1. HfNiBi in F-43m, -1.5% biaxial strain in the (110) plane: PBEsol+DMFT electronic heat capacity coefficient γ 3.921 mJ/(mol K²)
2. YLi2SbO in P4/mmm, #123: r²SCAN energy above hull 75 meV/atom, cohesive energy 4.34 eV/atom, states at Fermi level 0.011 per eV per atom, unenhanced Sommerfeld coefficient 0.10 mJ/(mol K²), density 4.66 g/cm³, formation energy with spin-orbit coupling -1.805 eV/atom